Computed values

C10H9NO2Se in P-1
functional: r2SCAN+rVV10
hole mass 12° off the a-axis: 2.6 m₀
effective hole mass 11° away from the [01−1] direction: 5.3 m₀
effective hole mass 21° away from the [011] direction: 23 m₀

Fr3KH4 in Cmmm
functional: r2SCAN+rVV10
effective hole mass parallel to a: 0.56 m₀
hole effective mass along the c axis: 0.56 m₀
effective mass of holes in the b direction: 1.3 m₀